Calculations on As vacancy in Ti2Ru3As2 [R3m] (site 3a at 0 0 0.25, in the growth that favours it most) with r²SCAN with HSE06 band edges (remark: further charges may be stable) yield a formation energy at the VBM for charge state -3 of 4.14 eV.

With r²SCAN with HSE06 band edges, we obtain for the point defect Sc_Cu in Cu2GaO4Sc [P-3m1] (in the growth that favours it most) (remark: further charges may be stable) a formation energy at the VBM for charge state +2 of 1.87 eV and a formation energy at the VBM for charge state +1 of 3.74 eV.

With r²SCAN+rVV10 with HSE06 band edges, we obtain for N vacancy in PtO2N2 [R-3m] (in equilibrium with the phases into which the crystal would decompose) a formation energy at the VBM for charge state +1 of 2.27 eV, a formation energy at the VBM for charge state 0 of 3.14 eV, a formation energy at the VBM for charge state -1 of 5.43 eV and a formation energy at the VBM for charge state -2 of 7.99 eV.

Calculations on the point defect V_Cd in Cd2GeP4 [Pnma] (in the growth that favours it most) with r²SCAN with HSE06 band edges (remark: further charges may be stable) yield a formation energy at the VBM for charge state 0 of 1.95 eV, a formation energy at the VBM for charge state -1 of 1.99 eV and a formation energy at the VBM for charge state -2 of 2.15 eV.

With r²SCAN+rVV10 with HSE06 band edges, we obtain for Be on B's site in SnB2O3F2 [P31m] (in the growth that favours it most) (remark: further charges may be stable) a formation energy at the VBM for charge state 0 of 1.36 eV and a formation energy at the VBM for charge state -1 of 2.76 eV.

With r²SCAN+rVV10 with HSE06 band edges, we obtain for Sb on Ge's site in Cu2MgGeTe4 [I-42m] (in the growth that favours it most) a formation energy at the VBM for charge state +1 of 0.52 eV, a formation energy at the VBM for charge state 0 of 1.00 eV and a formation energy at the VBM for charge state -1 of 1.89 eV.

Calculations on the point defect F_S in CdGa4P4S [R3m] (in the growth that favours it most) with r²SCAN with HSE06 band edges (remark: further charges may be stable) yield a formation energy at the VBM for charge state +1 of -0.34 eV, a formation energy at the VBM for charge state 0 of 0.90 eV and a formation energy at the VBM for charge state -1 of 2.06 eV.

With r²SCAN with HSE06 band edges, we obtain for the point defect In_i in CuAu-ordered CuInS2 [P-4m2] (in the growth that favours it most) (remark: further charges may be stable) a formation energy at the VBM for charge state +1 of 2.01 eV and a formation energy at the VBM for charge state 0 of 3.13 eV.